Computed values

osmium thallium phosphide (Os<sub>2</sub>TlP<sub>2</sub>) [No. 139] by r²SCAN+rVV10 → net magnetic moment 0.00 μB/formula unit
iron aluminum germanide (Fe<sub>3</sub>AlGe<sub>2</sub>) [No. 65] by PBEsol (remark: another spin order may be lower) → net magnetic moment 4.23 μB/formula unit
intermetallic CaY<sub>5</sub>Al<sub>3</sub> [No. 193] by r²SCAN → net magnetic moment 0.00 μB/formula unit
RbBiP<sub>2</sub>O<sub>7</sub> [No. 8] by r²SCAN → net magnetic moment 0.00 μB/formula unit
LiCu<sub>15</sub>InB<sub>15</sub>S<sub>32</sub> [No. 81] by B3LYP → net magnetic moment 0.00 μB/formula unit
gamma-Sr<sub>2</sub>GeSe<sub>4</sub> by r²SCAN → net magnetic moment 0.00 μB/formula unit
sodium lead cerium sulfide (Na3PbCe2S6) [C2/m] by r²SCAN → net magnetic moment 1.00 μB/formula unit
IrCoGa2 [P4/mmm] by WC → net magnetic moment 0.29 μB/formula unit
barium palladium arsenide (Ba<sub>2</sub>Pd<sub>12</sub>As<sub>7</sub>) [No. 147] by r²SCAN → net magnetic moment 0.00 μB/formula unit
chromium ruthenium palladium nitride (Cr<sub>6</sub>RuPdN<sub>2</sub>) [No. 123] by PBEsol (remark: another spin order may be lower) → net magnetic moment 3.95 μB/formula unit
SrLaAlGeO<sub>6</sub> [No. 146] by r²SCAN → net magnetic moment 0.00 μB/formula unit
scandium sulfide (ScS) [No. 187] by r²SCAN → net magnetic moment 0.9 μB/formula unit
intermetallic WIrCoCu [No. 216] by WC (remark: doubtful; another spin order may be lower) → net magnetic moment 1.05 μB/formula unit
Ba<sub>5</sub>SrTe<sub>2</sub>O<sub>12</sub> [No. 2] by r²SCAN+rVV10 → net magnetic moment 0.00 μB/formula unit
Ti2Ge2N [P63/mmc] by PBEsol → net magnetic moment 0.00 μB/formula unit
BaOsF6 [R-3m] by PBEsol (remark: another spin order may be lower) → net magnetic moment 2.0 μB/formula unit
mercury zinc telluride (HgZn<sub>4</sub>Te<sub>5</sub>) [No. 44] by r²SCAN+rVV10 → net magnetic moment 0.00 μB/formula unit
cesium thallium yttrium iodide (Cs<sub>2</sub>TlYI<sub>6</sub>) [No. 14] by r²SCAN+rVV10 → net magnetic moment 0.00 μB/formula unit
MgMn<sub>2</sub>O(PO<sub>4</sub>)<sub>2</sub> [No. 62] by r²SCAN+U → net magnetic moment 8.00 μB/formula unit
Zr3Co2CuAl3 [P-62m] by r²SCAN → net magnetic moment 0.00 μB/formula unit
nickel tin oxide (NiSnO<sub>3</sub>) [No. 148] by r²SCAN → net magnetic moment 0.00 μB/formula unit
Nb2MnRh3 [Cmmm] by r²SCAN → net magnetic moment 2.06 μB/formula unit
Ag2CuSbS4 [I-42m] by r²SCAN → net magnetic moment 0.00 μB/formula unit
NaPuCO5 [P6_3/mmc] by PBEsol (remark: other calculations of this phase find no net moment) → net magnetic moment 3.00 μB/formula unit
thallium barium chromium oxide (Tl<sub>2</sub>BaCr<sub>2</sub>O<sub>8</sub>) [No. 166] by r²SCAN → net magnetic moment 0.00 μB/formula unit
Co3Ni2Cu2 [C2/m] by HSE06 (remark: another spin order may be lower) → net magnetic moment 7.70 μB/formula unit
tungsten cobalt germanide (WCoGe) [No. 189] by PBE (remark: another spin order may be lower) → net magnetic moment 1.04 μB/formula unit
LaAgSn<sub>2</sub>(P<sub>2</sub>S<sub>6</sub>)<sub>2</sub> [No. 1] by r²SCAN → net magnetic moment 0.00 μB/formula unit
zirconium arsenide (Zr<sub>3</sub>As<sub>2</sub>) [No. 62] by r²SCAN → net magnetic moment 0.00 μB/formula unit
Bi<sub>17</sub>In<sub>6</sub>SbO<sub>36</sub> [No. 1] by r²SCANh → net magnetic moment 0.00 μB/formula unit
Ca2Sn3O8 [C2/m] by r²SCANh → net magnetic moment 0.00 μB/formula unit
scandium cobalt aluminum germanide (Sc<sub>2</sub>CoAl<sub>4</sub>Ge<sub>2</sub>) [No. 139] by r²SCAN → net magnetic moment 0.00 μB/formula unit